Simulation summary

Cu9Al4 with Ga on 7 of 16 Al sites by r2SCAN => volume change on forming from the elements -6.54 %, heat of formation -0.180 eV/atom, energy above competing phases -0.000015 eV/atom
LaYSe₂ [P4/mmm] by PBEsol => mean linear thermal expansion coefficient at 300 K 12.29 10⁻⁶/K, mean Grüneisen parameter at 300 K 1.875, heat capacity at constant pressure at 300 K 99.80 J/(mol K), entropy at 298.15 K 156.96 J/(mol K)
InAl₂C [P6₃/mmc] by r2SCAN => energy above hull 106 meV/atom, cohesive energy 4.32 eV/atom, states at Fermi level 0.12 per eV per atom, unenhanced Sommerfeld coefficient 1.12 mJ/(mol K²), density 5.08 g/cm³
Cs3Mg2Cl7 [I4/mmm] by r2SCAN+rVV10 => isochoric heat capacity (50 K) 120 J/(mol K), isochoric heat capacity (100 K) 212 J/(mol K), isochoric heat capacity (200 K) 271 J/(mol K), isochoric heat capacity (298 K) 286 J/(mol K), isochoric heat capacity (600 K) 295 J/(mol K), isochoric heat capacity (1000 K) 298 J/(mol K)
Nb₃In [Pm-3n], P = 6 GPa by PBEsol+DMFT => electronic heat capacity coefficient γ 20.412 mJ/(mol K²)
Ti₂MoAu [P4/mmm] by r2SCAN => energy above hull 0.0 meV/atom, cohesive energy 4.98 eV/atom, states at Fermi level 0.79 per eV per atom, unenhanced Sommerfeld coefficient 7.44 mJ/(mol K²), density 9.94 g/cm³, formation energy with spin-orbit coupling -0.393 eV/atom
CaCu₃Al₂ [P6/mmm] by r2SCAN => energy above hull 24 meV/atom, cohesive energy 3.78 eV/atom, states at Fermi level 0.35 per eV per atom, unenhanced Sommerfeld coefficient 4.92 mJ/(mol K²), density 4.91 g/cm³
BaCaRh₂N₂ [P-4m2] by r2SCAN => energy above hull 6 meV/atom, cohesive energy 4.76 eV/atom, states at Fermi level 0.37 per eV per atom, unenhanced Sommerfeld coefficient 5.22 mJ/(mol K²), density 6.20 g/cm³
Lu₂Ni₂In, film, in (100) orientation,, thickness t ≈ 7 Å by PBEsol+DMFT => electronic heat capacity coefficient γ 6.610 mJ/(mol K²)
Ti₃Pd₂Zn [P4mm] by r2SCAN => energy above hull 30 meV/atom, cohesive energy 4.41 eV/atom, states at Fermi level 0.66 per eV per atom, unenhanced Sommerfeld coefficient 9.30 mJ/(mol K²), density 7.53 g/cm³
LaRh₃ [R-3m] by r2SCAN => isochoric heat capacity (50 K) 41.6 J/(mol K), isochoric heat capacity (100 K) 74.4 J/(mol K), isochoric heat capacity (200 K) 92.0 J/(mol K), isochoric heat capacity (298 K) 96.0 J/(mol K), isochoric heat capacity (600 K) 98.8 J/(mol K), isochoric heat capacity (1000 K) 99.6 J/(mol K)
Nb₂CoIrNi₈ [P-4m2] by PBEsol+DMFT => electronic heat capacity coefficient γ 126.8 mJ/(mol K²)